First-principles data

Ca4BiSbS in I4mm by r²SCAN+rVV10 => ratio of bulk modulus to shear modulus 1.60, speed of sound (longitudinal) 4.42 km s⁻¹, transverse acoustic velocity 2.58 km s⁻¹, average elastic wave velocity v_m 2.86 km s⁻¹, Debye temperature T_D 271 K, κ_min 0.54 W/mK
Sr2BiSbO6 in P21/c by DFT-r2SCAN => ratio of bulk modulus to shear modulus 2.21, speed of sound (longitudinal) 5.64 km s⁻¹, transverse acoustic velocity 2.99 km s⁻¹, average elastic wave velocity v_m 3.35 km s⁻¹, Debye temperature T_D 407 K, κ_min 1.1 W/mK
Hf2CuZn6 in P-3m1 by DFT-r2SCAN (remark: metallic, and in good metals electrons carry most of the heat) => ratio of bulk modulus to shear modulus 3.79, speed of sound (longitudinal) 4.02 km s⁻¹, transverse acoustic velocity 1.78 km s⁻¹, average elastic wave velocity v_m 2.01 km s⁻¹, Debye temperature T_D 240 K, κ_min 0.68 W/mK
Y2Ni2Al in C2/c by DFT-r2SCAN (remark: metallic, and in good metals electrons carry most of the heat) => ratio of bulk modulus to shear modulus 2.62, speed of sound (longitudinal) 4.99 km s⁻¹, transverse acoustic velocity 2.51 km s⁻¹, average elastic wave velocity v_m 2.81 km s⁻¹, Debye temperature T_D 316 K, κ_min 0.79 W/mK
Y6GeSi2S3 in C2/m by DFT-r2SCAN (remark: metallic, and in good metals electrons carry most of the heat) => ratio of bulk modulus to shear modulus 1.59, speed of sound (longitudinal) 5.54 km s⁻¹, transverse acoustic velocity 3.24 km s⁻¹, average elastic wave velocity v_m 3.59 km s⁻¹, Debye temperature T_D 374 K, κ_min 0.82 W/mK
Na2SnSe3 in P21/c by r²SCAN+rVV10 => ratio of bulk modulus to shear modulus 2.01, speed of sound (longitudinal) 2.72 km s⁻¹, transverse acoustic velocity 1.49 km s⁻¹, average elastic wave velocity v_m 1.66 km s⁻¹, Debye temperature T_D 164 K, κ_min 0.35 W/mK
lanthanum aluminate in P-1 by DFT-r2SCAN => ratio of bulk modulus to shear modulus 2.37, speed of sound (longitudinal) 5.79 km s⁻¹, transverse acoustic velocity 3.01 km s⁻¹, average elastic wave velocity v_m 3.37 km s⁻¹, Debye temperature T_D 417 K, κ_min 1.1 W/mK
BaNbF7 in P21/m by DFT-r2SCAN => ratio of bulk modulus to shear modulus 1.93, speed of sound (longitudinal) 4.07 km s⁻¹, transverse acoustic velocity 2.26 km s⁻¹, average elastic wave velocity v_m 2.51 km s⁻¹, Debye temperature T_D 307 K, κ_min 0.80 W/mK